Simulation summary

TaSnSe2 in P-6m2, -0.75% [1-100] uniaxial strain by rev-vdW-DF2 (remark: without LO-TO splitting) -> highest zone-center phonon 276 cm-1
LiO2Cl in Cmcm by LDA (remark: doubtful: it relaxed to a cell whose proportions differ from the given one's by over 8%; without LO-TO splitting) -> highest zone-center phonon 826 cm-1
NaCaP3O9 in P-1 by r2SCAN (remark: without LO-TO splitting) -> highest zone-center phonon 1291 cm-1
V3PtN in Pmmm by MACE-MPA-0 (machine-learned potential) (remark: without LO-TO splitting) -> highest zone-center phonon 525 cm-1
HfZr2GeO8 in C2/m by PET-OMAD-S (machine-learned potential) (remark: without LO-TO splitting) -> highest zone-center phonon 771 cm-1
CaLaFeO4 in I4mm by r2SCAN+U (remark: has imaginary modes; without LO-TO splitting) -> highest zone-center phonon 670 cm-1
SbNS2F6 in C2/m, at 3 GPa by r2SCAN+D3(BJ) (remark: without LO-TO splitting) -> highest zone-center phonon 1569 cm-1
Ti5Li3 in P4/mmm by r2SCAN (remark: without LO-TO splitting) -> highest zone-center phonon 338 cm-1